First-principles data

PbScO(AsO4) (#15) / DFT-r2SCAN / E above hull: 10 meV/atom / cohesive energy of the solid: 5.19 eV atom⁻¹ / ρ: 6.00 g/cm3 / heat of formation with spin-orbit effects included: -2.158 eV atom⁻¹
Sr2HgF6 (#71) / r2SCAN+D3(BJ)-ATM / electron effective mass m*: 0.72 m_0
TlMgPuO6 (#102) / DFT-r2SCAN / minimum plutonium–oxygen bond distance d_min: 2.00 Å / minimum magnesium–oxygen bond distance d_min: 2.08 Å / minimum thallium–oxygen bond distance d_min: 2.20 Å
Ac3Pa2N5S2 (#139) / DFT-r2SCAN / electron effective mass mn* (density of states): 0.46 m_0 / CB effective density of states at 300 K: 7.8e+18 per cm³ / energy distance from the lowest conduction band to the next: 0.62 eV / hole eff. mass: 0.77 m_0 / mdh*: 2.8 m_0 / effective density of states in the valence band at 300 K: 1.2e+20 per cm³